Compound	Space group	Functional	Result
Nb₅TaTiV₅	P2/m, No. 10	r2SCAN	cell volume (12 atoms) 192.5 Å³
Pt9LiAg2	P-3m1	vdW-DF3-opt1	cell volume V 181.2 Å³; number of formula units Z 1
GeNiTa	P6₃mc, No. 186	r2SCAN	unit cell volume (6 atoms) 86.13 Å³
HIrSSe	R3m, No. 160	MS-PBEl	unit-cell volume (hexagonal axes, 12 atoms) 233.0 Å³
hexagonal O₃Y₂	P-3m1, No. 164	PET-OMat-S+D3(BJ) (machine-learned potential)	cell volume (Z = 1) 67.29 Å³
O₅Pd₃Sn	Cmmm, No. 65	r2SCAN+rVV10	cell volume 453.6 Å³; number of atoms in the cell 36
As₂O₅	Fdd2, No. 43	PBEsol	unit cell volume (Z = 8) 866.5 Å³
Ta	Im-3m, No. 229	PBEsol	cell volume V (2 atoms) 35.40 Å³
SnTi₂V	Cmcm, No. 63	PBEsol	unit cell volume 263.6 Å³; number of formula units Z 4
AlB2-type B₂Zr	-	LDA	volume of the unit cell 29.52 Å³; number of atoms in the cell 3; volume per atom 9.839 Å³
GaIrRuV	F-43m, No. 216	LDA	cell volume 210.2 Å³; number of atoms in the cell 16
Ag₄Bi₃Mg₄Sb	I4mm, No. 107	MACE-MPA-0 (machine-learned potential)	cell volume (Z = 2) 565.3 Å³
LuInSn2	P4/nmm	r2SCAN	volume of the conventional unit cell (Z = 2) 196.6 Å³
BaRuRhP2	I-4m2	PBEsol	conventional cell volume 193.0 Å³; number of atoms in the cell 10
CdSe	Cmc2₁, No. 36	PBEsol	unit cell volume 226.0 Å³; number of atoms in the cell 8
SrCaHf2O6	Fm-3m	PBEsol	unit cell volume 547.3 Å³; number of atoms in the cell 40